First-principles data

CoRuSb4 in P2/m; DFT (r2SCAN); computed direct gap Eg^dir: 0.25 eV; computed SOC-corrected band gap: 0.09 eV
CaRuCl6 in C2/m; hybrid DFT (HSE06); computed direct gap Eg^dir: 1.92 eV